Q: What does r²SCAN give for OsIr2ZnGa2Ge2 (Pnn2)?
A: The atomic volume is 15.0 Å3/atom.

Task: estimate the r2SCAN+rVV10 result for U₂Tl₃NaTe₆ (C2/m).
Answer: atomic volume 34.8 Å3/atom

Q: What does PET-MAD-S 1.6 (machine-learned potential) give for Pt₄MoV (Pmmm)?
A: The atomic volume is 14.8 Å3/atom.

Q: What does GGA-PBEsol give for InCu₂Au (P4/mmm)?
A: The atomic volume is 15.1 Å3/atom.

Q: What does r2SCAN+rVV10 give for C₄Cl₃CoO₄Si (R3) (-1.5% uniaxial strain parallel to [11-20])?
A: The atomic volume is 18.4 Å3/atom.

Task: estimate the r²SCAN result for Sn₂ZnAgTa₂TiGe (Cm) (nonmagnetic calculation).
Answer: atomic volume 19.1 Å3/atom

Q: What does HSE06 give for AlB2P2As (Imm2)?
A: The atomic volume is 14.9 Å3/atom.

Q: What does r²SCAN give for V₂CaO₅ (Pmmn)?
A: The atomic volume is 12.4 Å3/atom.

Task: estimate the r2SCAN+rVV10 result for Ag2Nb2S5 (P21/m).
Answer: atomic volume 18.8 Å3/atom

Task: estimate the HSE06 result for AlCsC₂S₃O₃ (P1).
Answer: atomic volume 18.8 Å3/atom

Q: What does r²SCAN give for wolframite-type GaTaO4 (P2/c) (+3% biaxial strain in the (001) plane)?
A: The atomic volume is 11.0 Å3/atom.

Task: estimate the PBEsol+D3 result for SrBa3S4 (Cmmm).
Answer: atomic volume 30.1 Å3/atom

Task: estimate the r²SCAN result for CaYMgAl (F-43m).
Answer: atomic volume 26.2 Å3/atom

Task: estimate the PET-MAD-S 1.6 (machine-learned potential) result for B₆NP₄As (P3m1) (5 GPa).
Answer: atomic volume 10.8 Å3/atom

Q: What does r²SCAN give for Cu₂PSe₄ (I-42m)?
A: The atomic volume is 22.5 Å3/atom.

Q: What does GGA-PBEsol give for SnBa₄S₅ (I4/m)?
A: The atomic volume is 30.4 Å3/atom.

Q: What does r²SCAN give for Cr₈WTa₃ (P3m1)?
A: The atomic volume is 13.5 Å3/atom.

Q: What does r²SCAN give for ZnY₂Se₄ (P6₃mc)?
A: The atomic volume is 27.1 Å3/atom.

Task: estimate the r²SCAN result for La3GeS2 (P-3m1).
Answer: atomic volume 27.6 Å3/atom

Task: estimate the rev-vdW-DF2 result for In₃MgLa₄ (R-3m).
Answer: atomic volume 31.1 Å3/atom

Task: estimate the vdW-DF2 result for Mg3Pd2Cu (P4/mmm).
Answer: atomic volume 16.9 Å3/atom

Q: What does SG4 give for ordered Mg₀.₅Zn₀.₅Se (Cm)?
A: The atomic volume is 24.2 Å3/atom.

Task: estimate the r2SCAN+U+rVV10 result for IrCoTlCl₆ (C2).
Answer: atomic volume 26.2 Å3/atom

Q: What does r²SCAN give for lithium yttrium polyphosphate (C2/c)?
A: The atomic volume is 12.3 Å3/atom.

Q: What does r²SCAN give for Rh₅NiMn₂B₂ (P4/mbm)?
A: The atomic volume is 12.3 Å3/atom.

Task: estimate the r²SCAN result for Pt₁₂Mn₃W (P4/mmm).
Answer: atomic volume 15.1 Å3/atom

Q: What does r²SCAN give for Ir₄RuW₅ (P4/mmm)?
A: The atomic volume is 14.9 Å3/atom.

Q: What does PET-OMat-S (machine-learned potential) give for Ba2Ag3In (Cm)?
A: The atomic volume is 30.3 Å3/atom.

Q: What does GGA-PBEsol give for CuAuAl2Se4 (I-4) (at 2 GPa)?
A: The atomic volume is 22.1 Å3/atom.

Q: What does r²SCAN give for WSr₃Te₅ (P2/m)?
A: The atomic volume is 34.5 Å3/atom.

Task: estimate the MACE-MPA-0 (machine-learned potential) result for LaFeSi2 (Cmcm).
Answer: atomic volume 18.1 Å3/atom

Task: estimate the GGA-PBEsol result for Co₈Fe (I4/mmm) (+0.8% uniaxial strain parallel to [100]).
Answer: atomic volume 10.5 Å3/atom